First-principles data

| compound | space group | method | remark | heat of formation [eV atom⁻¹] |
|---|---|---|---|---|
| CaZrHf2O7 | C2 | MACE-MPA-0 (machine-learned potential) | - | -3.52 |
| Ca3Mo2O7 | Cc | r2SCAN+U | - | -2.74 |
| In₆N₃PAs₂ | P31m | r2SCAN+D3(BJ)+SOC | - | -0.02 |
| Ti₄C₃Sb | P6₃/mmc | DFT (r2SCAN) | - | -0.88 |
| YAg6Al4 | P-6m2 | DFT (r2SCAN) | - | -0.16 |
| TaInS₄ | P2/c | r2SCAN+rVV10 | - | -0.87 |
| Ga₂ZnLa | P4/mmm | mBEEF | - | -0.38 |
| RbTlAu2I4 | I222 | optB88-vdW | doubtful: it includes the strain energy of another functional's geometry | -0.82 |